First-principles data

- HfSnSi$_{2}$O$_{8}$ in I-4m2: PBEsol volume of the unit cell 257.3 Å³, number of formula units Z 2, volume per atom 10.72 Å³
- Mg$_{3}$Rh$_{4}$Ge in I4/mmm: r²SCAN cell volume 227.8 Å³, number of atoms in the cell 16
- A15 Nb3Sn in Pm-3n: PBE unit cell volume 150.3 Å³, number of formula units Z 2
- EuHPO$_{4}$ in P2$_{1}$/c: r²SCAN cell volume V 338.2 Å³, number of atoms in the cell 28